Computed values

Crystal & Space group & Method & Result \\
\hline
AgIrS4 & P2/m & r2SCAN meta-GGA & unit cell volume (6 atoms) 113.2 Å³ \\
CoCsFeO4 & I-4 & r2SCAN meta-GGA & unit cell volume 282.7 Å³; number of formula units Z 2 \\
Al2Co2Cu & Fmmm & DFT (PBEsol) & unit cell volume (Z = 4) 236.7 Å³ \\
TlGaF6 & R-3 & DFT-LDA & unit-cell volume (hexagonal axes) 298.2 Å³; number of formula units Z 3 \\
Ag3Pt & Pm-3m & r2SCAN+SOC & unit-cell volume 66.40 Å³; number of formula units Z 1 \\
MoSe2Te2W & Cm & r2SCAN+D3(BJ) & cell volume 279.1 Å³; number of formula units Z 2 \\
Ga2S2Se2Zn & C2 & r2SCAN+rVV10 & unit cell volume (28 atoms) 619.6 Å³ \\
Br6CsMo & R-3m & MACE-MPA-0 (machine-learned potential) & unit cell volume (hexagonal axes, Z = 3) 915.5 Å³; volume per atom 38.15 Å³ \\
CuLiSiTe4Tl2 & P1 & r2SCAN+rVV10 & unit-cell volume 251.8 Å³; number of formula units Z 1 \\
HfO8TaW2 & P2/m & DFT (PBEsol) & volume of the conventional unit cell 139.0 Å³; number of formula units Z 1; volume per atom 11.59 Å³ \\
In2NS & R-3m & DFT (PBE) & volume of the unit cell (hexagonal axes, 12 atoms) 208.5 Å³ \\
O8Se3Te & Pm & SevenNet-0+D3(BJ) (machine-learned potential) & conventional cell volume (Z = 1) 177.1 Å³ \\
CuGaO & P4/nmm & r2SCAN meta-GGA & volume of the unit cell 72.48 Å³; number of atoms in the cell 6; volume per atom 12.08 Å³ \\
GaPbPt4Y2 & P-3m1 & DFT (PBEsol) & unit cell volume 155.9 Å³; number of atoms in the cell 8; volume per atom 19.48 Å³ \\
Ba3N2 & R-3c & DFT (PBEsol) & unit cell volume (hexagonal axes) 763.3 Å³; number of formula units Z 6 \\
Ca3GeN & Pm-3m & r2SCAN meta-GGA & unit cell volume 110.2 Å³; number of atoms in the cell 5; volume per atom 22.03 Å³ \\
cubic Laves phase Zn2Zr & - & DFT (PBEsol) & volume of the conventional unit cell 385.6 Å³; number of formula units Z 8; volume per atom 16.07 Å³ \\
MgZnO2 & P4/mmm & DFT (PBEsol) & unit cell volume 38.17 Å³; number of formula units Z 1 \\
Cs2GaI3Te & Amm2 & r2SCAN+rVV10 & conventional cell volume 608.3 Å³; number of formula units Z 2; volume per atom 43.45 Å³ \\
Al2As3Ga & P3m1 & rSCAN & unit-cell volume 274.0 Å³; number of atoms in the cell 12; volume per atom 22.83 Å³ \\
strontium hexahydroxocuprate(II) & P21/c & r2SCAN+U & volume of the conventional unit cell 284.7 Å³; number of formula units Z 2 \\
AlCuLiMg & I-4m2 & r2SCAN meta-GGA & cell volume 350.2 Å³; number of formula units Z 6 \\
BGaN3Sb & P3m1 & PET-OMAD-S (machine-learned potential) & cell volume 65.42 Å³; number of formula units Z 1; volume per atom 10.90 Å³ \\
LiPdAl2 & Fm-3m & DFT (PBEsol) & unit-cell volume 221.1 Å³; number of formula units Z 4 \\